Computed values

With r²SCAN+U+rVV10, we obtain for Na2Co(H2P2O7)2·4H2O (space group P2_1/m) a number of 2p electrons per oxygen atom in filled states of 5.0 and an oxygen 2p band centre (filled states only, valence band top at zero) of -3.89 eV.
With r²SCAN+rVV10, we obtain for La4BiSeS2 (space group P2/m) a number of 5d electrons per lanthanum atom in filled states of 2.1, a number of 4f electrons per lanthanum atom in filled states of 0.2, a barycentre of the filled part of the La 4f band referenced to the Fermi energy of -2.16 eV, a number of 6s electrons per bismuth atom in filled states of 1.5, a barycentre of the filled part of the Bi 6s band referenced to the Fermi energy of -10.80 eV and a number of 6p electrons per bismuth atom in filled states of 3.6.